formula, space group, theory, remark, energy of mixing from SrS and SrSe in the Fm-3m structure [meV/atom]
Sr4SeS3, "Pm-3m, no. 221", r2SCANh, doubtful: it includes the strain energy of another functional's geometry, 10.95